Computed values

## Ba₃Cu₂Sr (#12)
r2SCAN+rVV10 results
log moment slope with log volume: -0.45
hydrostatic bulk modulus: 11.6 GPa